compound; symmetry; functional; remark; result
rhombohedral FrCmTe2; R-3m; r2SCAN+rVV10; -; "unit cell volume (hexagonal axes, 12 atoms) 493.8 Å³; volume per atom 41.15 Å³"
FeC6O3SCl2; P-1; r2SCAN+rVV10; -; "unit cell volume 861.6 Å³; number of atoms in the cell 52"
tetragonal Hf-Sn compound Hf3Sn2; P4/mbm; optB88-vdW; -; unit cell volume (10 atoms) 226.7 Å³
orthorhombic yttrium lead tantalum oxide (YPb2TaO6); Amm2; PW91; -; "unit cell volume 320.5 Å³; number of formula units Z 2"
trigonal titanium molybdenum tantalum carbide (TiMoTaC3); P3m1; hybrid DFT (HSE06); -; unit cell volume (Z = 1) 62.09 Å³
V5CrFe4; P4/mmm; SevenNet-l3i5 (machine-learned potential); -; "unit cell volume 123.2 Å³; number of atoms in the cell 10"
trigonal titanium disulfide; P-3m1; GFN1-xTB (tight binding); doubtful: it relaxed to a cell whose proportions differ from the given one's by over 8%; "unit cell volume 51.94 Å³; number of formula units Z 1"
orthorhombic hafnium molybdenum nitride (HfMoN2); Pmmn; DFT-PBEsol; -; unit cell volume (Z = 2) 84.11 Å³
monoclinic Ta7Se2S; Cm; DFT (r2SCAN); -; unit cell volume (Z = 6) 1146 Å³
monoclinic tin disulfide; P21; PET-MAD-S 1.6 (machine-learned potential); -; "unit cell volume 357.2 Å³; number of formula units Z 4; volume per atom 29.77 Å³"
rhombohedral Li-Au-Sn compound Li3AuSn; R3m; r2SCAN+rVV10; -; "unit cell volume (hexagonal axes) 251.7 Å³; number of atoms in the cell 15"
LiBe2GaS4; I-4; DFT (r2SCAN); -; unit cell volume (Z = 2) 267.4 Å³
tetragonal lead hafnium titanium oxide (Pb2HfTiO6); P4/mmm; DFT-PBE; -; "unit cell volume 135.2 Å³; number of atoms in the cell 10; volume per atom 13.52 Å³"
orthorhombic Hf-Au-Al compound Hf2Au2Al; Cmmm; DFT (r2SCAN); -; unit cell volume (Z = 2) 186.0 Å³
monoclinic Mg-Ag-Sn compound Mg3Ag4Sn2; C2/m; DFT (r2SCAN); -; unit cell volume (18 atoms) 379.3 Å³
orthorhombic iron tetrafluoride; Fdd2; r2SCAN+U; -; "unit cell volume 481.6 Å³; number of formula units Z 8; volume per atom 12.04 Å³"
rhombohedral In2TeSe; R3m; MACE-MPA-0+D3(BJ) (machine-learned potential); -; "unit cell volume (hexagonal axes) 388.2 Å³; number of formula units Z 3"
rock-salt rubidium bromide; Fm-3m; DFT-PBE; -; "unit cell volume 346.1 Å³; number of formula units Z 4"
monoclinic iridium indium aluminum boride (Ir4In4AlB); C2/m; N12; -; unit cell volume (20 atoms) 329.9 Å³
trigonal TeSe2; P-3m1; vdW-DF-cx; -; "unit cell volume 78.78 Å³; number of atoms in the cell 3"
rock-salt titanium nitride; Fm-3m; GFN1-xTB (tight binding); -; unit cell volume (8 atoms) 73.51 Å³
monoclinic KCuH2O2; Pm; SevenNet-0 (machine-learned potential); -; unit cell volume (Z = 1) 76.91 Å³
orthorhombic scandium oxide (Sc6O5); Cmmm; DFT (r2SCAN); -; "unit cell volume 266.9 Å³; number of atoms in the cell 22"
trigonal strontium zinc bismuth hydride (SrZnBiH); P3m1; DFT (r2SCAN); -; "unit cell volume (Z = 1) 90.16 Å³; volume per atom 22.54 Å³"
orthorhombic Ti-Mo compound Ti5Mo; Cmmm; hybrid DFT (HSE06); -; unit cell volume (12 atoms) 202.3 Å³
trigonal barium indium tin hydride (BaInSnH); P3m1; SevenNet-l3i5 (machine-learned potential); -; "unit cell volume (Z = 1) 110.5 Å³; volume per atom 27.63 Å³"
CsCo2PdCl8; R-3; r2SCAN+U+rVV10; -; "unit cell volume (hexagonal axes, 36 atoms) 904.0 Å³; volume per atom 25.11 Å³"
WRu3; P4/mmm; hybrid DFT (HSE06); -; "unit cell volume 55.66 Å³; number of formula units Z 1"
trigonal gallium vanadium oxide (Ga4V2O9); P-3c1; r2SCAN+U; -; "unit cell volume 295.8 Å³; number of formula units Z 2; volume per atom 9.860 Å³"
tetragonal barium silver germanide (BaAg2Ge2); I4/mmm; DFT (r2SCAN); -; "unit cell volume 230.9 Å³; number of atoms in the cell 10; volume per atom 23.09 Å³"
tetragonal Fe-Co-Al compound Fe5Co4Al; P4/m; DFT (r2SCAN); -; "unit cell volume (10 atoms) 114.0 Å³; volume per atom 11.40 Å³"
rhombohedral sodium lithium barium phosphide (Na2Li2BaP2); R-3m; DFT (r2SCAN); -; "unit cell volume (hexagonal axes) 467.4 Å³; number of atoms in the cell 21"